Calculated properties

Within r²SCAN, tetragonal Rh5CoMg2B2 (space group P4/mbm) is found to have a nearest neighbours (Rh–B) of 2.13 Å, a nearest neighbours (Co–Rh) of 2.56 Å and a nearest neighbours (Mg–B) of 2.60 Å.
Within r2SCAN+rVV10, Rb3Bi2Br9 (space group P21/c) is found to have a nearest neighbours (Bi–Br) of 2.74 Å and a nearest neighbours (Rb–Br) of 3.42 Å.
hexagonal Al3Zr5Mg (space group P63/mcm) was studied in r²SCAN, where its nearest neighbours (Zr–Al) equals 2.81 Å, its nearest neighbours (Mg–Mg) equals 2.93 Å and its nearest neighbours (Zr–Zr) equals 2.93 Å.
Within r²SCAN, monoclinic CrCu2Na2Te4 (space group C2/m) is found to have a nearest neighbours (Cu–Te) of 2.60 Å, a nearest neighbours (Cr–Te) of 2.78 Å and a nearest neighbours (Na–Te) of 3.23 Å.
orthorhombic GaPd6Ni (space group Cmmm) was studied in r²SCAN, where its nearest neighbours (Pd–Ga) equals 2.51 Å and its nearest neighbours (Ni–Pd) equals 2.57 Å.
Within r²SCAN, VIr3Ga2 (space group P4/mmm) is found to have a nearest neighbours (Ir–Ga) of 2.61 Å and a nearest neighbours (V–Ir) of 2.67 Å.
Within r²SCAN, hexagonal SnAuPr (space group P63mc) is found to have a nearest neighbours (Au–Sn) of 2.83 Å and a nearest neighbours (Pr–Au) of 3.11 Å.
C8H18N2O9 (space group P2/c) was studied in r2SCAN+rVV10, where its nearest neighbours (H–O) equals 0.98 Å, its nearest neighbours (H–N) equals 1.03 Å, its nearest neighbours (C–H) equals 1.09 Å and its nearest neighbours (C–O) equals 1.22 Å.